First-principles data

compound	space group	theory	result
AlB4N5	R3m	GFN1-xTB (tight binding)	unit-cell volume (hexagonal axes) 208.0 Å³; number of formula units Z 3
PdRuSi3V	Pmm2	r²SCAN	unit cell volume 92.50 Å³; number of formula units Z 1
AlGa2N3	P3m1	MACE-MPA-0 (machine-learned potential)	volume of the conventional unit cell 67.97 Å³; number of formula units Z 1
Pb4Pt	Ccce	PET-OMat-S (machine-learned potential)	volume of the unit cell 580.0 Å³; number of formula units Z 4
Cl6MgSn	R-3	GGA-PBEsol	unit cell volume (hexagonal axes, 24 atoms) 560.8 Å³
Ce2K3NaO6	C2/m	r²SCAN	unit cell volume (24 atoms) 400.3 Å³
AlBa2Te5Y	Cmc21	r²SCAN+rVV10	cell volume (36 atoms) 1278 Å³; volume per atom 35.49 Å³
SrBiSe3	C2/m	r²SCAN+rVV10	unit cell volume 641.0 Å³; number of atoms in the cell 20